First-principles data

Dy2O3 (dysprosia) (Ia-3); SCAN; volume of the unit cell: 1175 Å³; number of formula units Z: 16
Pd6Sc2B (Fm-3m); PBEsol; unit-cell volume (36 atoms): 528.2 Å³
AuAl3 (Pm-3m); EAM (force field); volume of the unit cell (4 atoms): 67.28 Å³; volume per atom: 16.82 Å³
PdIn (Pm-3m); PET-OMAD-S (machine-learned potential); unit cell volume (Z = 1): 34.26 Å³
PdIrGe (P4/nmm); MACE-MPA-0 (machine-learned potential); volume of the unit cell (6 atoms): 96.71 Å³
Cu2ZnSiSeSTe2 (Cm); PET-MAD-S 1.6+D3(BJ) (machine-learned potential); unit cell volume: 359.6 Å³; number of formula units Z: 2
ordered Mg0.5Zn0.5Se (R3m); PBEsol+D3; unit cell volume (hexagonal axes, 12 atoms): 289.1 Å³
Be2MgP2 (P-3m1); HSE06; unit cell volume (5 atoms): 70.88 Å³
SiGe (Amm2); MACE-MPA-0 (machine-learned potential); volume of the conventional unit cell: 347.3 Å³; number of formula units Z: 8
V2CsOSe2 (P4/mmm); r²SCAN+rVV10; unit cell volume: 126.5 Å³; number of formula units Z: 1; volume per atom: 21.09 Å³
ZrHfSrBaO6 (Pmmm); MACE-MPA-0 (machine-learned potential); unit cell volume: 148.1 Å³; number of atoms in the cell: 10
Ir (iridium); CHGNet 0.3.0 (machine-learned potential); cell volume V (4 atoms): 58.25 Å³
PbSc3C (Pm-3m); PBEsol; unit cell volume (Z = 1): 91.37 Å³
ThNiRbS3 (Cmcm); r²SCAN+rVV10; unit cell volume: 610.1 Å³; number of formula units Z: 4
MnIr2Al4 (R-3m); LDA; unit-cell volume (hexagonal axes): 300.7 Å³; number of formula units Z: 3; volume per atom: 14.32 Å³
Ba2BiSbO6 (R-3); r2SCAN; cell volume (hexagonal axes, 30 atoms): 471.6 Å³
HgCd2Mg2Te5 (R3m); PET-MAD-S 1.6 (machine-learned potential); cell volume V (hexagonal axes): 1040 Å³; number of formula units Z: 3
NiAs-type PtSn (P63/mmc); r2SCAN; cell volume V (4 atoms): 81.43 Å³
AgTmKO2 (Pc); r2SCAN; volume of the conventional unit cell (Z = 16): 1282 Å³; volume per atom: 16.02 Å³
NbTa5 (Cmmm); LDA; unit cell volume: 207.3 Å³; number of atoms in the cell: 12
ZrOTe (P213); MACE-MPA-0 (machine-learned potential); conventional cell volume (Z = 4): 213.9 Å³
AlRuO3 (P2/c); r2SCAN; volume of the conventional unit cell (Z = 16): 757.6 Å³
NiSr2F6 (Cmce); SevenNet-0 (machine-learned potential); cell volume: 562.3 Å³; number of atoms in the cell: 36
WSiC2 (P-4m2); PBEsol; volume of the conventional unit cell (Z = 2): 92.93 Å³